| Formula | Space group | Functional | Remark | Result |
|---|---|---|---|---|
| Lu2PtC | R-3m | r2SCAN+rVV10 | - | conventional cell volume (hexagonal axes, Z = 3) 213.4 Å³ |
| AlGaSb2 | P-4m2 | PBEsol | - | unit cell volume 115.8 Å³; number of formula units Z 1 |
| Sc2GaN3 | P-3m1 | SevenNet-0 (machine-learned potential) | - | volume of the conventional unit cell (Z = 1) 64.98 Å³ |
| orthorhombic BaH2 | - | PET-OMat (a learned potential that was trained on PBE), at its own relaxed structure and not DFT's | - | cell volume (12 atoms) 225.4 Å³ |
| LaY3As4 | Cmmm | PET-OMat-S (machine-learned potential) | - | unit cell volume (Z = 2) 416.0 Å³ |
| γ′-Ni3Al | Pm-3m | BLYP | - | volume of the unit cell (4 atoms) 47.20 Å³ |
| Sn2Ge5C | P3m1 | PBE | - | conventional cell volume 193.1 Å³; number of formula units Z 1 |
| Hf2Ti4PtSb | Pm | PBEsol | - | conventional cell volume 139.8 Å³; number of formula units Z 1 |
| Sc5GaN6 | C2/m | MACE-MPA-0 (machine-learned potential) | - | unit cell volume (Z = 2) 268.1 Å³; volume per atom 11.17 Å³ |
| NbO | Pm-3m | MACE-MPA-0 (machine-learned potential) | - | volume of the unit cell (6 atoms) 76.71 Å³ |
| L12 Pt3Fe | - | PBE | not the ground state | cell volume V (Z = 1) 59.71 Å³ |
| ZrRuGe2Si2 | C2 | PBEsol | - | cell volume (Z = 2) 181.0 Å³; volume per atom 15.08 Å³ |